Simulation summary

Calculations on Ti3TaN4 (No. 221) with r2SCAN yield an isochoric heat capacity (50 K) of 20.0 J/(mol K), an isochoric heat capacity (100 K) of 61.6 J/(mol K), an isochoric heat capacity (200 K) of 118.4 J/(mol K), an isochoric heat capacity (298 K) of 151.2 J/(mol K), an isochoric heat capacity (600 K) of 184.8 J/(mol K) and an isochoric heat capacity (1000 K) of 193.6 J/(mol K). Calculations on Zr2Ta4In3C3 (C2/c) with r2SCAN yield an energy above hull of 21 meV/atom, a cohesive energy of 6.72 eV/atom, a states at Fermi level of 0.29 per eV per atom, an unenhanced Sommerfeld coefficient of 8.3 mJ/(mol K²), a density of 10.93 g/cm³ and a formation energy with spin-orbit coupling of -0.624 eV/atom. With PBEsol+DMFT, we obtain for K2ZnCoH6 (No. 164) an electronic heat capacity coefficient γ of 10.43 mJ/(mol K²). Calculations on La2NiInC (No. 123) with PBEsol+DMFT yield an electronic heat capacity coefficient γ of 14.195 mJ/(mol K²).